Crystal, Space group, Method, Result
Hf2NiPdCu2Al2, P-4m2, r2SCAN meta-GGA, quadrupole coupling size (Ni) 0.469 MHz; highest NQR line (Ni) 0.235 MHz; field gradient Vzz (Al) 0.12 ×10²¹ V/m²; field gradient's asymmetry (Al) 0.17; quadrupole coupling size (Al) 0.421 MHz; highest NQR line (Al) 0.126 MHz
Ti2VPt, #131, r2SCAN meta-GGA, quadrupole coupling size (V) 0.959 MHz; highest NQR line (V) 0.205 MHz
HfMn4Ga, #216, r2SCAN meta-GGA, quadrupole coupling size (Mn) 36.8 MHz; highest NQR line (Mn) 10.4 MHz; field gradient Vzz (Ga) -0.81 ×10²¹ V/m²; field gradient's asymmetry (Ga) 0.00; quadrupole coupling size (Ga) 3.36 MHz; highest NQR line (Ga) 1.68 MHz
Ba2CuScO4, P4/mmm, r2SCAN meta-GGA, quadrupole coupling size (Cu) 54.4 MHz; highest NQR line (Cu) 27.2 MHz; field gradient Vzz (Sc) 6.03 ×10²¹ V/m²; field gradient's asymmetry (Sc) 0.00; quadrupole coupling size (Sc) 32.1 MHz; highest NQR line (Sc) 6.87 MHz